DFT results

Crystal & Symmetry & Theory & Theoretical least direct gap with spin-orbit coupling [eV] \\
\hline
Ba6Bi2SbAs & P21/c & r2SCAN+rVV10 & 0.75 \\